DFT results

K3In3RhO8 (#166) | r²SCAN shifted to the HSE06 gap | calculated onset energy in excess of the band gap Eg: 0.52 eV | lowest photon energy with direct absorption coefficient α_dir ≥ 10 μm⁻¹: 3.03 eV | direct optical absorption coefficient α at λ = 589 nm: 2.1 per μm | ideal solar cell efficiency η (thickness L = 0.5 μm, direct absorption): 10.4 %
Rb2NiAuO4 (Cm) | r²SCAN+U shifted to the HSE06 gap | calculated onset energy in excess of the band gap Eg: 0.50 eV | lowest photon energy with direct absorption coefficient α_dir ≥ 10 μm⁻¹: 3.43 eV | direct optical absorption coefficient α at λ = 589 nm: 0.00 per μm | ideal solar cell efficiency η (thickness L = 0.5 μm, direct absorption): 4.1 %
Ca2EuV2O8 (#166) | r²SCAN shifted to the HSE06 gap | calculated onset energy in excess of the band gap Eg: 0.00 eV | lowest photon energy with direct absorption coefficient α_dir ≥ 10 μm⁻¹: 1.48 eV | ideal solar cell efficiency η (thickness L = 0.5 μm, direct absorption): 26.4 %
Ca2RhSbO6 (#14) | r²SCAN shifted to the HSE06 gap | calculated onset energy in excess of the band gap Eg: 0.20 eV | lowest photon energy with direct absorption coefficient α_dir ≥ 10 μm⁻¹: 3.22 eV | direct optical absorption coefficient α at λ = 589 nm: 0.00 per μm | ideal solar cell efficiency η (thickness L = 0.5 μm, direct absorption): 7.8 %